## Nb₆TiZr₂ in Fmmm
PET-MAD-S 1.6 (machine-learned potential) results
cell volume (Z = 4): 695.0 Å³

## BeB2S4 in I-42m
HSEsol results
volume of the unit cell (Z = 2): 189.8 Å³

## YScRuO6 in P-31c
r2SCAN meta-GGA results
volume of the unit cell (Z = 2): 226.4 Å³

## SnCdCuAgSe₃S in P1
PET-OMat-S (machine-learned potential) results
cell volume V (8 atoms): 208.7 Å³